Calculated properties

compound	space group	case	functional	S (900 K, doping 1e+18 cm⁻³) [μV/K]	S (900 K, doping 1e+19 cm⁻³) [μV/K]	S (900 K, doping 1e+20 cm⁻³) [μV/K]	S (900 K, doping 1e+21 cm⁻³) [μV/K]
Y3InO6	Cmc21	holes	r2SCAN+SOC	830	631	433	236